Co2BiSbO6 [R-3]
functional: DFT (PBEsol)
unit cell volume (hexagonal axes): 391.0 Å³
number of atoms in the cell: 30

cubic aluminium arsenide
functional: DFT (PBEsol)
unit cell volume (8 atoms): 182.7 Å³
volume per atom: 22.84 Å³

Li2TeI6 [R-3]
functional: DFT-LDA
unit cell volume (hexagonal axes, Z = 3): 861.4 Å³
volume per atom: 31.91 Å³

ordered Mg0.125Zn0.875TiN2 [P1]
functional: r2SCANh
unit cell volume (32 atoms): 382.7 Å³